1. Nb$_{3}$O$_{8}$W (Cmmm, #65): PBEsol unit cell volume 275.8 Å³, number of atoms in the cell 24, volume per atom 11.49 Å³
2. O$_{12}$Pb$_{2}$PtSn$_{3}$ (P2/c, #13): r²SCAN+rVV10 cell volume V 437.4 Å³, number of atoms in the cell 36
3. AgSe$_{3}$Tl$_{5}$ (P$\bar{6}$2m, #189): PBE unit cell volume 295.3 Å³, number of formula units Z 1, volume per atom 32.82 Å³
4. BaSiSr (Pnma, #62): r²SCAN cell volume 436.1 Å³, number of atoms in the cell 12
5. SrSnBr2I2 (R3m): LDA volume of the conventional unit cell (hexagonal axes) 645.0 Å³, number of formula units Z 3
6. CsCr2F6 (F222): r²SCAN+U volume of the unit cell 1325 Å³, number of atoms in the cell 72
7. C$_{2}$Ge$_{2}$PbSi$_{3}$ (P3m1, #156): vdW-DF-cx unit cell volume (16 atoms) 265.8 Å³
8. Hg3Cd3SeTe5 (P3m1): PBEsol+D3 unit cell volume (Z = 1) 380.4 Å³
9. BaBi$_{2}$O$_{6}$ (P$\bar{3}$1m, #162): r²SCAN+rVV10 conventional cell volume (Z = 1) 154.9 Å³
10. AlOSr$_{3}$ (Pm$\bar{3}$m, #221): optB88-vdW cell volume V (Z = 1) 136.8 Å³
11. ordered VMo$_{4}$Ge$_{1.5}$Si$_{1.5}$ (C2, #5): PBE unit cell volume 464.3 Å³, number of atoms in the cell 32, volume per atom 14.51 Å³
12. Cs$_{2}$F$_{4}$Sr (I4/mmm, #139): vdW-DF-cx unit-cell volume (Z = 2) 334.7 Å³
13. C$_{2}$FeY (Amm2, #38): r²SCAN volume of the conventional unit cell (Z = 2) 99.60 Å³, volume per atom 12.45 Å³
14. CaMgAg3AuIn2 (R-3m): SevenNet-0 (machine-learned potential) cell volume (hexagonal axes, 48 atoms) 1003 Å³
15. Ag$_{2}$In (P6$_{3}$/mmc, #194): SevenNet-0 (machine-learned potential) unit-cell volume 119.6 Å³, number of atoms in the cell 6
16. AgK$_{4}$Na$_{3}$O$_{4}$ (I$\bar{4}$2m, #121): r²SCAN volume of the conventional unit cell 395.3 Å³, number of formula units Z 2